DFT results

| crystal | space group | system | method | mean isomer shift against CaSnO3 or SnO2 [mm/s] |
|---|---|---|---|---|
| Sn4AsTeSe2 | P2/m | Mössbauer signal from 119Sn nuclei | r2SCAN+rVV10 | 3.27 |
| LaNb6Sn6 | P6/mmm | 119Sn Mössbauer spectrum | r²SCAN | 1.81 |
| KTP-type RbSnO(AsO4) | - | Mössbauer signal from 119Sn nuclei | r²SCAN | 0.06 |
| PdCuSn2 | P21/m | 119Sn Mössbauer spectrum | r²SCAN | 2.20 |
| In5Ga2Sn4 | P2/m | Mössbauer signal from 119Sn nuclei | r²SCAN | 2.84 |
| YCuSn3 | Pbcm | Mössbauer signal from 119Sn nuclei | r²SCAN | 2.23 |